* HfZrMoCo in P4mm, lattice parameters set to HfZrMoRh values: DFT (PBEsol) density of states within about 0.2 eV of the Fermi level 0.939 states/eV per atom, mean Fermi velocity 3.147 10⁵ m/s, spin polarisation near the Fermi level -9.86 %, largest spin moment on one atom 0.542 μB
* MgScNi, (001)-oriented film, thickness: approx. 8 Å, indexing: ordered cell: DFT (PBEsol) density of states within about 0.2 eV of the Fermi level 0.918 states/eV per atom
* Fe5Ga2Al in I4/mmm, ISPIN = 1: DFT-LDA density of states within about 0.2 eV of the Fermi level 1.589 states/eV per atom
* Ti3Si in I4/mmm, lattice parameters set to Ti3Ge values: MS2 density of states within about 0.2 eV of the Fermi level 0.852 states/eV per atom, mean Fermi velocity 2.712 10⁵ m/s
* ZrAl2 in P6/mmm: HSE06 hybrid DFT density of states within about 0.2 eV of the Fermi level 0.315 states/eV per atom
* Co2N in Pnnm, [001]–[100] shear strain: +5.4%: r2SCAN meta-GGA density of states within about 0.2 eV of the Fermi level 0.798 states/eV per atom, energy relative to the unstrained cell 9.583 meV/atom, shear stress 6.304 GPa
* ZrVRu2 in P4/mmm: SCAN+rVV10 density of states within about 0.2 eV of the Fermi level 1.091 states/eV per atom, mean Fermi velocity 2.464 10⁵ m/s
* Nb6NiPt in Pm-3: HSE06 hybrid DFT density of states within about 0.2 eV of the Fermi level 0.768 states/eV per atom, shear modulus (Hill average) 97.14 GPa, Young's modulus (Hill average) 252.8 GPa, elastic constant C11 415.4 GPa, elastic constant C12 110.1 GPa, elastic constant C44 71.19 GPa
* Ni3AgIn2Bi in Cm: r2SCAN meta-GGA density of states within about 0.2 eV of the Fermi level 0.576 states/eV per atom
* YMnCuSb2 in I-4m2: r2SCAN meta-GGA (remark: not the ground state) density of states within about 0.2 eV of the Fermi level 0.557 states/eV per atom, spin polarisation near the Fermi level -34.53 %, largest spin moment on one atom 3.995 μB
* AuCu in Pm-3m: rSCAN density of states within about 0.2 eV of the Fermi level 0.291 states/eV per atom, mean Fermi velocity 11.28 10⁵ m/s
* La2Pd6Al(10-10) surface in P-3m1, 9.9 Å thick layer: DFT (PBEsol) density of states within about 0.2 eV of the Fermi level 0.435 states/eV per atom